DFT-r2SCAN predicts that Mo5B2As (I4/mcm) has an E_above_hull of 53 meV per atom, an energy of cohesion of 5.72 eV atom⁻¹, a N(EF) of 0.63 per eV per atom, an unrenormalised electronic heat capacity coefficient of 12.00 mJ/(mol K²) and a crystallographic density Dx of 9.33 g cm⁻³.
DFT-r2SCAN gives Au6La5Ca (Immm) an E_above_hull of 50 meV per atom, an energy of cohesion of 4.37 eV atom⁻¹, a N(EF) of 0.76 per eV per atom, an unrenormalised electronic heat capacity coefficient of 21.6 mJ/(mol K²), a crystallographic density Dx of 10.05 g cm⁻³ and a SOC-corrected formation energy of -0.861 eV atom⁻¹.